DFT results

Task: estimate the r2SCAN meta-GGA result for hexagonal Sc4GaC2Bi (P-6m2).
Answer: band centre from the Fermi level (filled shells, C 2p) -2.21 eV, electrons per atom (filled shells, Bi 6s) 1.8, band centre from the Fermi level (filled shells, Bi 6s) -11.42 eV, electrons per atom (filled shells, Bi 6p) 3.6 and band centre from the Fermi level (filled shells, Bi 6p) -3.23 eV

Q: What does r²SCAN+rVV10 give for monoclinic Rb2AgU3Se8 (Cm)?
A: The band centre from the Fermi level (filled shells, U 5f) is -1.00 eV, the electrons per atom (filled shells, Se 4p) is 4.5 and the band centre from the Fermi level (filled shells, Se 4p) is -2.45 eV.

Task: estimate the r²SCAN+rVV10 result for monoclinic Y6As2PTe3 (C2/m).
Answer: band centre from the Fermi level (filled shells, P 3p) -3.45 eV, electrons per atom (filled shells, Te 5s) 1.6, band centre from the Fermi level (filled shells, Te 5s) -12.40 eV, electrons per atom (filled shells, Te 5p) 4.6 and band centre from the Fermi level (filled shells, Te 5p) -4.02 eV

Q: What does r2SCAN meta-GGA give for trigonal CaLaPd2P2 (P-3m1)?
A: The band centre from the Fermi level (filled shells, P 3p) is -2.99 eV.